{"compound": "Al2MnNi", "space_group": "P4/mmm", "method": "DFT-PBE", "unit-cell volume (Z = 1) [Å³]": 50.37, "volume per atom [Å³]": 12.59}
{"compound": "nickel tantalate (NiTa2O6)", "space_group": "P4_2/mnm", "method": "DFT-HSE06", "cell volume [Å³]": 203.6, "number of formula units Z": 2}
{"compound": "NbAl2C3", "space_group": "P3", "method": "r²SCAN+rVV10", "volume of the conventional unit cell (72 atoms) [Å³]": 900.7}
{"compound": "Cu3Si", "space_group": "Pm-3m", "method": "mBEEF", "volume of the unit cell [Å³]": 46.08, "number of atoms in the cell": 4}
{"compound": "CsK4H5", "space_group": "C2/m", "method": "DFT-r2SCAN", "unit cell volume [Å³]": 491.9, "number of atoms in the cell": 20, "volume per atom [Å³]": 24.59}
{"compound": "ScTaRh2", "space_group": "Fm-3m", "method": "DFT-r2SCAN", "volume of the conventional unit cell [Å³]": 259.4, "number of atoms in the cell": 16, "volume per atom [Å³]": 16.21}
{"compound": "Ba2Cu2VF12", "space_group": "P-1", "method": "r²SCAN+U", "unit-cell volume (17 atoms) [Å³]": 229.0, "volume per atom [Å³]": 13.47}
{"compound": "CuCdGe3As5", "space_group": "P1", "method": "r²SCAN+rVV10", "volume of the unit cell [Å³]": 229.8, "number of atoms in the cell": 10}
{"compound": "C49 zirconium disilicide", "method": "PET-OMat-S (machine-learned potential)", "unit cell volume (Z = 4) [Å³]": 202.1}
{"compound": "potassium hexabromostannate (K2SnBr6)", "space_group": "P4/mnc", "method": "DFT-r2SCAN", "unit cell volume (Z = 2) [Å³]": 598.3}
{"compound": "TaC", "space_group": "P-62m", "method": "DFT-PBEsol", "unit-cell volume [Å³]": 71.34, "number of atoms in the cell": 6}
{"compound": "stishovite (SiO2)", "space_group": "P42/mnm", "method": "DFT-PBE", "unit cell volume [Å³]": 48.27, "number of atoms in the cell": 6}
{"compound": "gold monoselenide (AuSe)", "space_group": "C2/m", "method": "rVV10", "unit cell volume (8 atoms) [Å³]": 195.6}
{"compound": "BaMg(TeO3)2", "space_group": "Pa-3", "method": "DFT-r2SCAN", "unit cell volume (40 atoms) [Å³]": 707.2}
{"compound": "Ca4Ru", "space_group": "Pm-3m", "method": "DFT (LDA)", "cell volume [Å³]": 155.2, "number of atoms in the cell": 5}
{"compound": "TaV3Ir2Co4", "space_group": "Cmmm", "method": "SevenNet-0 (machine-learned potential)", "conventional cell volume (40 atoms) [Å³]": 515.9, "volume per atom [Å³]": 12.90}
{"compound": "Ti3PtN", "space_group": "Pm-3m", "method": "OFR2", "conventional cell volume (5 atoms) [Å³]": 67.20}
{"compound": "Pd3Hf", "space_group": "Pm-3m", "method": "DFT-r2SCAN", "unit cell volume [Å³]": 62.99, "number of atoms in the cell": 4}
{"compound": "krypton (Kr)", "space_group": "P6_3/mmc", "method": "HSE06+D3", "cell volume V (2 atoms) [Å³]": 111.2}
{"compound": "PdAu3", "space_group": "I4/mmm", "method": "r²SCAN+SOC", "volume of the conventional unit cell [Å³]": 133.5, "number of formula units Z": 2}
{"compound": "ZrSiC2", "space_group": "P6_3mc", "method": "DFT-PBEsol", "conventional cell volume (Z = 2) [Å³]": 105.1}
{"compound": "tantalum(V) oxide (Ta2O5)", "space_group": "Pmm2", "method": "PET-OMat-S (machine-learned potential)", "cell volume (14 atoms) [Å³]": 179.0}
{"compound": "BaPoO3", "space_group": "R-3c", "method": "DFT-r2SCAN", "volume of the unit cell (hexagonal axes) [Å³]": 509.1, "number of formula units Z": 6}
{"compound": "BaTc2B2", "space_group": "I4/mmm", "method": "DFT-PBEsol", "volume of the conventional unit cell (Z = 2) [Å³]": 183.0, "volume per atom [Å³]": 18.30}
{"compound": "Ni11Ge2Se4", "space_group": "P4mm", "method": "rev-vdW-DF2", "volume of the unit cell [Å³]": 235.5, "number of formula units Z": 1}
{"compound": "Ba2MnScO5", "space_group": "Pmc2_1", "method": "r²SCAN+U", "conventional cell volume (Z = 2) [Å³]": 267.8}
{"compound": "Ga5AsSb4", "space_group": "I-4m2", "method": "DFT-r2SCAN", "unit cell volume [Å³]": 551.7, "number of formula units Z": 2}
{"compound": "SrCaZnN2", "space_group": "I4mm", "method": "DFT-r2SCAN", "cell volume (10 atoms) [Å³]": 175.8}
{"compound": "LiLu2NbO6", "space_group": "R3", "method": "DFT-HSE06", "unit cell volume (hexagonal axes, 30 atoms) [Å³]": 379.5}
{"compound": "SrGa2SnO6", "space_group": "R-3", "method": "DFT-HSE06", "unit-cell volume (hexagonal axes) [Å³]": 416.1, "number of formula units Z": 3}
{"compound": "Ti5Si4", "space_group": "P4_12_12", "method": "DFT-PBEsol", "cell volume [Å³]": 532.8, "number of atoms in the cell": 36, "volume per atom [Å³]": 14.80}
{"compound": "Ta2MoCN2", "space_group": "Pm", "method": "PET-OMAD-S (machine-learned potential)", "conventional cell volume (6 atoms) [Å³]": 67.06}